Simulation summary

CeCu2NpO2S2 (space group P4mm); r²SCAN; first-neighbor distance r(Ce–O): 2.33 Å; first-neighbor distance r(Np–O): 2.33 Å; first-neighbor distance r(Cu–S): 2.40 Å